Computed values

Formula & Symmetry & Theory & Result \\
\hline
Al3Ir & Pnma, #62 & PET-OMAD-S (machine-learned potential) & volume of the conventional unit cell (16 atoms) 253.6 Å³ \\
ZnCuRh6 & C2/m, #12 & DFT (r2SCAN) & volume of the unit cell (16 atoms) 214.6 Å³ \\